First-principles data

| crystal | space group | method | result |
|---|---|---|---|
| C<sub>3</sub>H<sub>5</sub>N<sub>3</sub>S<sub>2</sub> | P1, no. 1 | r2SCAN+D4 | cell volume 181.2 Å³; number of formula units Z 1 |
| titanium(II) sulfide (TiS) | P-6m2, no. 187 | DFT-PBEsol | cell volume 28.64 Å³; number of atoms in the cell 2 |
| SbAsSSe2 | Cm | PET-OMat-S+D3(BJ) (machine-learned potential) | cell volume (Z = 6) 715.2 Å³; volume per atom 23.84 Å³ |
| niobium metal (Nb) | - | DFT-PBEsol | cell volume (2 atoms) 34.98 Å³ |
| β-zinc diphosphate | C2/m, no. 12 | DFT-r2SCAN | cell volume (22 atoms) 236.5 Å³ |
| BaCr<sub>2</sub>(P<sub>2</sub>O<sub>7</sub>)<sub>2</sub> | P-1, no. 2 | r2SCAN+U | cell volume (21 atoms) 276.8 Å³; volume per atom 13.18 Å³ |
| Mg3ZrTa2Zn3Sn3 | P-1 | PET-MAD-S 1.6 (machine-learned potential) | cell volume (12 atoms) 225.2 Å³ |
| AlTi<sub>3</sub>N<sub>4</sub> | Pm-3m, no. 221 | r2SCAN+rVV10 | cell volume (8 atoms) 73.76 Å³ |